1. Y5Ir2Pb (space group I4/mcm): DFT (r2SCAN) net spin moment with SOC 0.47 μB per formula unit
2. AuAgBa4 (space group P4/mmm): DFT (r2SCAN) net spin moment with SOC 0.38 μB per formula unit
3. Ta2HfTe6 (space group C2/m): r2SCAN+rVV10 net spin moment with SOC 0.39 μB per formula unit
4. Ba2AuIn3 (space group Cm): DFT (r2SCAN) net spin moment with SOC 0.19 μB per formula unit
5. ScHf2Ni9 (space group R-3m): DFT (r2SCAN) net spin moment with SOC 0.65 μB per formula unit
6. Sn2Ac5O12 (space group C2/m): DFT (r2SCAN) net spin moment with SOC 0.80 μB per formula unit